[DFT-r2SCAN] orthorhombic CuTmB5O10 (space group Ibam), at 300 kelvin: median mean free path Λ of thermal energy carriers = 17 nm, v_median of heat-carrying phonons = 3.1 km s⁻¹, median τ_ph (heat carriers) = 5.8 ps